DFT results

Within r2SCAN, Zn₂Zr₄N [Fd3̄m, No. 227] is found to have a width of the photon-energy interval showing hyperbolic behaviour of 0.00 eV, a metric chroma (C*) of 2, a color coordinate L* of 77.2, an a* value of 1, a color coordinate b* of -1 and a plasma energy (minimum over polarisation directions) of 1.69 eV.